Compound & Symmetry & Functional & Cell volume (Z = 4) [Å³] \\
\hline
BaLiBr₃ & Cmcm, #63 & HSEsol & 558.8 \\